formula; space group; case; method; result; measured
θ-Al₂Cu(1 0 0) slab; -; 5.9 Å film; AM05; calculated E_gap 0.00 eV; bulk Al2Cu (Al2Cu type, I4/mcm): band gap 0 eV (a metal, no gap)
Li₃Sc₂Zr₂S₈; No. 164; -; r2SCAN; "crystal density 3.20 g/cm3; E_hull (compound itself excluded from the hull) 10 meV/atom; cohesive energy 5.10 eV per atom; DOS at the Fermi level 0.22 per eV per atom"; -
Sc₄SeN₃; No. 221; -; PET-OMAD-S (machine-learned potential); bulk modulus B 165 GPa; -
Cs₂Hg₃Sn₂; No. 215; -; PBE; "crystal density 5.95 g/cm3; E_hull (compound itself excluded from the hull) 107 meV/atom; cohesive energy 1.34 eV per atom; DOS at the Fermi level 0.18 per eV per atom"; -
NaTaN2; R-3m; -; HSE06; calculated E_gap 2.24 eV; -
Ba; Im-3m; -; PBEsol; "lattice constant a 4.881 Å; crystal density 3.922 g/cm3; mean NN distance 4.227 Å; average distance between Ba and its 8 nearest neighbours 4.227 Å"; a = 5.025 Å (293 K), density 3594 kg/m³ (bcc)
BaGaSi; No. 194; -; r2SCAN+rVV10; formation enthalpy -0.58 eV per atom; -
CuPSe3; P-31m; -; PBEsol; calculated E_gap 0.00 eV; -